{"compound": "Cd4S2SeTe", "space_group": "P3m1", "system": "-2% uniaxial strain along [0001]", "method": "DFT (LDA)", "average volume per atom [Å³/atom]": 27.2}
{"compound": "AlAsGeSe", "space_group": "P3m1", "method": "PBEsol+D3(BJ)", "lowest zone-centre optic mode frequency (negative when imaginary) [cm-1]": 56.20}
{"compound": "Co2Li3H9", "space_group": "P6_3/mmc", "method": "r²SCAN shifted to the HSE06 gap", "RI (long-wavelength limit)": 1.99, "ε_inf": 3.96, "refractive index n (λ = 589 nm)": 2.05, "double refraction at long wavelengths": 0.157, "refractive-index anisotropy at 589 nm": 0.166, "V-number": 21}
{"compound": "CuAsF5", "space_group": "C2/c", "method": "r²SCAN+rVV10", "density of states effective mass of holes [m0]": 6.5, "NV (300 K) [per cm³]": 4.2e+20, "ΔE to next VB (same spin) [eV]": 0.25}
{"compound": "SnCrO4", "space_group": "P2_13", "system": "on the lattice of WSnO4", "method": "CHGNet 0.3.0 (machine-learned potential)", "lowest zone-centre optic mode frequency (negative when imaginary) [cm-1]": -37.35}
{"compound": "ScAgTe2", "space_group": "P-3m1", "method": "r²SCAN+rVV10 and r²SCAN", "frequency of the most intense Raman mode [cm-1]": 133, "percentage share of the strongest Raman line in the spectrum's area": 77, "Raman efficiency (strongest line) [×10⁻⁹ per cm per sr]": 13000, "Raman scattering efficiency integrated over the whole spectrum [×10⁻⁹ per cm per sr]": 17000, "average high-frequency dielectric constant ε∞": 14.09}
{"compound": "Ca2SrS3", "space_group": "P-3m1", "system": "at 300 K", "method": "DFT (r2SCAN)", "a-axis phonon thermal conductivity κph [W/(m K)]": 9.9, "b-axis lattice thermal conductivity [W/(m K)]": 9.9, "LTC along the c-axis [W/(m K)]": 7.2}
{"compound": "HfSi2GeO8", "space_group": "Cmm2", "method": "hybrid DFT (HSE06)", "computed VBM–CBM gap [eV]": 4.65}
{"compound": "Ag2BeGeS4", "space_group": "I-42m", "method": "DFT (LDA)", "electron effective mass [m0]": 0.17}
{"compound": "GdKCs2I6", "space_group": "Fm-3m", "method": "r²SCAN+rVV10", "hull distance [meV per atom]": 49, "atomisation energy per atom [eV atom⁻¹]": 3.23, "ρ_calc [g/cc]": 4.10, "DFT+SOC formation energy [eV atom⁻¹]": -1.669}
{"compound": "SnNiTl2O6", "space_group": "C2", "method": "hybrid DFT (HSE06)", "computed VBM–CBM gap [eV]": 1.09}
{"compound": "Al2InZnAsSe4", "space_group": "P1", "system": "Se-site N", "method": "the study of a defect (r²SCAN+rVV10, against HSE06's band edges, with one trapped carrier's self-interaction removed)", "energy of formation of the defect with the Fermi energy at the gap centre, in the growth limit that favours it [eV]": 2.22}
{"compound": "NH4NaMnP2O7·3H2O", "space_group": "Cc", "system": "(010) slab, top layer H, then 2 H", "method": "r²SCAN+U", "μ_loc (topmost Mn atoms) [Bohr magnetons]": 4.27}
{"compound": "elpasolite DyNaCs2Br6", "method": "r²SCAN+rVV10 shifted to the HSE06 gap", "remark": "4f levels left out", "RI (long-wavelength limit)": 1.76, "ε_inf": 3.09, "refractive index n (λ = 589 nm)": 1.79, "V-number": 33, "E_onset (direct absorption, α = 1/μm) [eV]": 5.71, "computed blueshift of the absorption onset from the bandgap [eV]": 0.18}
{"compound": "SnGa2Sr3Ge", "space_group": "Imm2", "method": "hybrid DFT (HSE06)", "average volume per atom [Å³/atom]": 29.5}
{"compound": "Zn11PdSc", "space_group": "C2/m", "method": "DFT (r2SCAN)", "scandium 3d density of states at the Fermi energy per eV per scandium atom": 1.39, "palladium 4d density of states at the Fermi energy per eV per palladium atom": 0.24, "zinc 3d density of states at the Fermi energy per eV per zinc atom": 0.009}
{"compound": "Ca10P6O24Se", "space_group": "P-3", "method": "DFT (r2SCAN)", "Δa/a (%) per 1% ΔV/V": 0.40, "Δc/c0 in percent at a ΔV/V0 of 1%": 0.19}
{"compound": "FeLaF6", "space_group": "Fm-3m", "system": "(001) slab, 4.3 Å film", "method": "HSE12", "surface ionization potential [eV]": 8.92}
{"compound": "ZnLa3Ge3", "space_group": "Imm2", "method": "DFT (r2SCAN)", "average volume per atom [Å³/atom]": 25.4}
{"compound": "CaGa", "space_group": "Cmcm", "method": "DFT (r2SCAN)", "plasma energy [eV]": 4.17, "vF,rms [×10⁵ m/s]": 6.18, "ρ0λ product [×10⁻¹⁶ Ω m²]": 18.6, "lowest Drude plasma frequency [eV]": 2.37, "ħω_p (max) [eV]": 6.15, "ρλ product along the best axis [×10⁻¹⁶ Ω m²]": 9.47}
{"compound": "Na2SnO3", "space_group": "C2/c", "system": "(13-3) surface, ending in O over Na2SnO", "method": "DFT (r2SCAN)", "surface relaxation Δz of the outer O atoms (relative to the slab center, outward positive) [Å]": 0.02}
{"compound": "R-3m Bi4Se3(0001) deposited on Cmce Bi2TeO6(111)", "method": "r²SCAN+rVV10 with HSE06 band edges", "remark": "this method failed a lab check: a barrier's change between two metals on one substrate", "electron Schottky barrier [eV]": 0.44, "hole Schottky barrier [eV]": 2.52}
{"compound": "CaP4O11", "space_group": "P21/c", "method": "DFT (r2SCAN)", "single-crystal elastic constant C44 [GPa]": 25.4, "single-crystal elastic constant C55 [GPa]": 20.6, "single-crystal elastic constant C66 [GPa]": 26.9, "single-crystal elastic constant C15 [GPa]": 1.9, "single-crystal elastic constant C25 [GPa]": 7.4, "single-crystal elastic constant C35 [GPa]": 14.1}
{"compound": "InCuS2", "space_group": "R3m", "system": "p-type conduction", "method": "r²SCAN + SOC", "remark": "The undoped crystal's own electrons and holes change the coefficient by 10 μV/K or more up to 10²⁰ per cm³ at 300 K, up to 10²⁰ at 600 K and up to 10²¹ at 900 K, and the second set's often at heavier doping and lower temperature too. Those values, of which some even have their sign reversed, hang on the overlap, and on giving electrons and holes the same relaxation time. r2SCAN can close a real gap. HSE06 gives these bands a gap of 0.02 eV", "Seebeck coefficient at 900 K and a carrier concentration of 1e+18 cm⁻³ [uV/K]": -13, "Seebeck coefficient at 900 K and a carrier concentration of 1e+19 cm⁻³ [uV/K]": -11, "Seebeck coefficient at 900 K and a carrier concentration of 1e+20 cm⁻³ [uV/K]": 11, "Seebeck coefficient at 900 K and a carrier concentration of 1e+21 cm⁻³ [uV/K]": 100}
{"compound": "F-43m CuI(110) on I-42d CuAlS2(110)", "method": "r²SCAN+rVV10 with HSE06 band edges", "ΔEv (film relative to the substrate) [eV]": 0.304, "ΔEc (film relative to the substrate) [eV]": -0.276}
{"compound": "TiNiSi-type NiMnGe", "method": "DFT (r2SCAN)", "ρ × λ (worst axis) [×10⁻¹⁶ Ω m²]": 21.3, "charge-current spin polarization Pj [%]": 58}
{"compound": "Li4UO5", "space_group": "I4/m", "system": "Li vacancy", "method": "r²SCAN with HSE06 band edges", "remark": "further charges may be stable", "unpaired-spin count for q = 0": 1, "unpaired-spin count for q = -1": 0.00}
{"compound": "RhK3Cl6", "space_group": "P2_1/c", "method": "r²SCAN+rVV10", "NN Rh–Cl separation [Å]": 2.34, "NN K–Cl separation [Å]": 2.98}
{"compound": "Hg2Ag7Mg3", "space_group": "C2/m", "system": "(22-1) slab", "method": "DFT (r2SCAN)", "specific surface energy [J/m^2]": 0.76}
{"compound": "AlTlF4", "space_group": "C2/c", "system": "p-type conduction", "method": "r²SCAN + SOC", "Seebeck coefficient at room temperature and a carrier concentration of 1e+18 cm⁻³ [uV/K]": 762, "Seebeck coefficient at room temperature and a carrier concentration of 1e+19 cm⁻³ [uV/K]": 564, "Seebeck coefficient at room temperature and a carrier concentration of 1e+20 cm⁻³ [uV/K]": 366, "Seebeck coefficient at room temperature and a carrier concentration of 1e+21 cm⁻³ [uV/K]": 172}
{"compound": "CoAgF4", "space_group": "C2/m", "method": "r²SCAN+U", "mean Bader basin volume V_Bader of Ag [Å³]": 18.5, "mean Bader basin volume V_Bader of Co [Å³]": 7.3, "mean Bader basin volume V_Bader of F [Å³]": 13.8}
{"compound": "Fm-3m ThP(100) on I4_1/a BaWO4(001)", "method": "r²SCAN+rVV10", "minimum atom–atom distance between film and substrate [Å]": 2.41, "interface dipole [eV]": 0.0619}